Calculated properties

At the derived from HSE06, and from a hydrogen-like model (on r²SCAN+rVV10's band mass), and from the study of a defect (r²SCAN+rVV10, against HSE06's band edges) level, a lanthanum substitutional on strontium (La(Sr)) in antiperovskite Sr3SnO shows an ionized La defect formation energy at EF = E_CBM of 0.13 eV.